At the PBEsol+DMFT level, a (100) film of PtZn3 (about 8 Å thick, with Ni for the outermost Pt) shows a Sommerfeld coefficient γ of 3.148 mJ/(mol K²).
At the PBEsol+DMFT level, Ti3ZrO (space group Pm-3m) shows a Sommerfeld coefficient γ of 9.975 mJ/(mol K²).
At the PBEsol+DMFT level, Ni2AuIn (space group Fm-3m) shows a Sommerfeld coefficient γ of 7.740 mJ/(mol K²).
According to PBEsol+DMFT, FeB-type TiSi (space group Pnma) has a Sommerfeld coefficient γ of 1.334 mJ/(mol K²).
At the PBEsol+DMFT level, V2Sn3S10 (space group C2/m) shows a Sommerfeld coefficient γ of 60.31 mJ/(mol K²).
According to PBEsol+DMFT, TiW3 (space group Immm) has a Sommerfeld coefficient γ of 7.724 mJ/(mol K²).
According to PBEsol+DMFT, CaFeNiSi2 (space group I-4m2) has a Sommerfeld coefficient γ of 7.160 mJ/(mol K²).
At the PBEsol+DMFT level, ordered W0.5Mo0.5Pt (space group I4/mmm) shows a Sommerfeld coefficient γ of 3.788 mJ/(mol K²).
According to PBEsol+DMFT, MgLaNi2P2 (space group P-3m1) (-1% biaxial strain in the (11-20) plane) has a Sommerfeld coefficient γ of 7.968 mJ/(mol K²).
At the PBEsol+DMFT level, W3MoGeSi7 (space group P4mm) shows a Sommerfeld coefficient γ of 1.97 mJ/(mol K²).
At the PBEsol+DMFT level, Ti3VC2N2 (space group R-3m) shows a Sommerfeld coefficient γ of 11.696 mJ/(mol K²).
According to PBEsol+DMFT, TaTcIrAl (space group P42/mmc) has a Sommerfeld coefficient γ of 1.264 mJ/(mol K²).
According to PBEsol+DMFT, a sheet of WVS4 (space group Pmma) (2 layers) has a Sommerfeld coefficient γ of 7.716 mJ/(mol K²).
According to PBEsol+DMFT, ScTi2In3 (space group Cmmm) has a Sommerfeld coefficient γ of 25.596 mJ/(mol K²).
At the PBEsol+DMFT level, YPd2Al (space group P63/mmc) (applied [11-20]–[1-100] shear of +3.38%) shows a Sommerfeld coefficient γ of 4.948 mJ/(mol K²).
According to PBEsol+DMFT, Nb2W5 (space group R-3m) has a Sommerfeld coefficient γ of 7.168 mJ/(mol K²).